First-principles data

formula, symmetry, functional, net magnetic moment per f.u. [μB]
KInSe2, I-42d, HSE06+D3, 0.00
Ta3Ge, P42/n, OFR2, 0.00